First-principles data

| Formula | Space group | Theory | Result |
|---|---|---|---|
| YbGa2Al2 | I4/mmm | TM | unit cell volume 185.7 Å³; number of atoms in the cell 10 |
| KTlTeSe4 | Cm | PBEsol | conventional cell volume 400.1 Å³; number of formula units Z 2 |
| boron phosphide | #187 | GFN1-xTB (tight binding) | cell volume V (Z = 1) 22.03 Å³ |
| LiBiSe2 | #166 | r²SCAN | conventional cell volume (hexagonal axes) 291.6 Å³; number of atoms in the cell 12; volume per atom 24.30 Å³ |
| calcium nitride fluoride | #164 | PBE | cell volume (Z = 1) 64.52 Å³ |
| Ba4AlSi3 | #25 | r²SCAN | cell volume V 265.9 Å³; number of formula units Z 1 |
| PtAg | #221 | BEEF-vdW | unit cell volume (Z = 1) 34.33 Å³ |
| Ta3Nb2Rh | #123 | SevenNet-l3i5 (machine-learned potential) | unit-cell volume 105.6 Å³; number of atoms in the cell 6 |
| Ga3Ge | #221 | r²SCAN | unit cell volume (4 atoms) 72.64 Å³ |
| Sr3Al2Ge4 | #12 | r²SCAN | unit cell volume 442.2 Å³; number of formula units Z 2 |
| 1T-TiS2 | P-3m1 | vdW-DF-cx | unit cell volume (Z = 1) 55.02 Å³ |
| Al2Ge | #194 | rev-vdW-DF2 | unit cell volume 138.4 Å³; number of atoms in the cell 6 |
| IrAu4Zn5 | P4/m | r²SCAN | cell volume V 152.4 Å³; number of atoms in the cell 10; volume per atom 15.24 Å³ |
| Cs4SnGeI12 | #166 | r2SCAN+D3(BJ)-ATM | cell volume V (hexagonal axes) 2346 Å³; number of atoms in the cell 54 |
| Y2Fe3CoSi4 | P4/nmm | r²SCAN | volume of the conventional unit cell (Z = 2) 305.6 Å³ |
| Rb3ScTh2Te6 | C2/m | r2SCAN+rVV10 | unit cell volume 875.0 Å³; number of formula units Z 2; volume per atom 36.46 Å³ |